{"compound": "rock salt scandium antimonide", "space_group": "#225", "method": "PBEsol", "unit cell volume [Å³]": 195.9, "number of formula units Z": 4}
{"compound": "F8InTa", "space_group": "#2", "method": "r²SCAN+rVV10", "unit-cell volume (Z = 8) [Å³]": 1216}